| Formula | Space group | Theory | Result |
|---|---|---|---|
| SrRhO6I | P312 | SevenNet-0+D3(BJ) (machine-learned potential) | unit cell volume (9 atoms) 128.6 Å³ |
| AuInGeS4 | I-4, No. 82 | WC | unit cell volume 328.3 Å³; number of formula units Z 2; volume per atom 23.45 Å³ |
| GdDy2NbO7 | Cmcm | PBE+U | unit cell volume 600.6 Å³; number of formula units Z 4; volume per atom 13.65 Å³ |
| diamond (C) | - | DFT-PBE | unit cell volume 45.63 Å³; number of atoms in the cell 8 |
| cubic Li3Bi | - | DFT-PBEsol | unit cell volume 293.5 Å³; number of atoms in the cell 16; volume per atom 18.34 Å³ |
| Fe5Co6Rh | Cmmm, No. 65 | DFT-r2SCAN | unit cell volume (24 atoms) 279.8 Å³ |
| Zr3O | C2/m, No. 12 | DFT-r2SCAN | unit cell volume 286.6 Å³; number of formula units Z 4 |
| NbAgIn2 | P4/mmm, No. 123 | DFT-r2SCAN | unit cell volume (Z = 1) 77.40 Å³ |